When cubic LuAc<sub>2</sub>Mg (Fm-3m) is calculated with r²SCAN, the net magnetic moment is 0.00 μB per atom.

We ran r2SCAN+U on monoclinic Ni<sub>7</sub>O<sub>8</sub> (C2/m) (remark: the magnetic order is undecided) and found that its net magnetic moment is 0.13 μB per atom.

When monoclinic DySCl (P2<sub>1</sub>/c) is calculated with GGA-PBE (remark: 4f moments left out), the net magnetic moment is 0.00 μB per atom.

When Sr2CaF6 (P3112) is calculated with r²SCAN, the net magnetic moment is 0.00 μB per atom.